Formula	Space group	Theory	Result
Er2SiBr2	P-3m1, #164	HSE06+D3	cell volume V 133.6 Å³; number of formula units Z 1; volume per atom 26.72 Å³
NbWS5	P6_3mc, #186	r²SCAN+rVV10	conventional cell volume 260.5 Å³; number of atoms in the cell 14; volume per atom 18.61 Å³
ZrTi2NbSi8	Pmm2, #25	MACE-MPA-0 (machine-learned potential)	conventional cell volume (12 atoms) 181.0 Å³; volume per atom 15.08 Å³
GeSSe	Pmn2_1, #31	r²SCAN+D3(BJ)	unit cell volume 256.0 Å³; number of formula units Z 4